{"formula": "CdScTe", "sg": "P4/nmm", "xc": "r²SCAN+rVV10", "magnetic moment per formula unit [μB]": 0.00}
{"formula": "Y2FeAl3", "sg": "R-3m", "xc": "DFT (r2SCAN)", "total spin moment [μB/formula unit]": 2.65}
{"formula": "NiCo2Al3", "sg": "I4/mmm", "xc": "revTPSS", "remark": "another spin order may be lower", "total spin moment [μB per formula unit]": 1.14}
{"formula": "YbAuIn2", "sg": "Cmcm", "xc": "DFT (PBE)", "total spin moment [μB/formula unit]": 0.00}
{"formula": "ThIrPd2", "sg": "P4/mmm", "xc": "DFT (r2SCAN)", "net moment per formula unit [μB]": 0.00}
{"formula": "MgBe12C5N2", "sg": "R-3m", "xc": "DFT (r2SCAN)", "net magnetic moment [μB per formula unit]": 0.00}
{"formula": "Nb2WVO8", "sg": "Cmmm", "xc": "DFT (PBEsol)", "remark": "not the ground state", "magnetic moment per formula unit [μB]": 2.02}
{"formula": "Y6AgAl3", "sg": "P21/m", "xc": "DFT (r2SCAN)", "net moment per formula unit [μB]": 0.6}
{"formula": "ytterbium oxyselenide (Yb2O2Se)", "sg": "P-3m1", "xc": "DFT (r2SCAN)", "remark": "the magnetic order is undecided", "magnetic moment per formula unit [μB]": 1.81}
{"formula": "PtFeNi6", "sg": "Fm-3m", "xc": "DFT (PBE)", "remark": "another spin order may be lower", "total magnetic moment per formula unit [μB]": 6.98}
{"formula": "CsNiSnO4", "sg": "P21", "xc": "PBE+U", "total magnetic moment per formula unit [μB]": 0.00}
{"formula": "CsLuO2", "sg": "I-42d", "xc": "r²SCAN+rVV10", "total spin moment [μB/formula unit]": 0.00}
{"formula": "Mg3VO4", "sg": "Cmmm", "xc": "DFT (r2SCAN)", "net magnetisation [μB per formula unit]": 0.00}
{"formula": "Fe2Co4B3", "sg": "I4/mcm", "xc": "DFT (r2SCAN)", "net moment [μB/formula unit]": 10.18}
{"formula": "RbKHf6Ti9C12O6", "sg": "P312", "xc": "DFT (PBEsol)", "magnetic moment per formula unit [μB]": 0.00}
{"formula": "Ti4AlBi2", "sg": "I4/mcm", "xc": "DFT (r2SCAN)", "net moment m per formula unit [μ_B]": 3.9}